Calculated properties

Crystal; Symmetry; Method; Wavelength (dip in reflectance) [nm]; Reflectance (dip in reflectance) [%]
RaAs₃; C2/m; r2SCAN+rVV10; 480; 35
CdGeBi₂; I4̄2d; r2SCAN+rVV10; 720; 39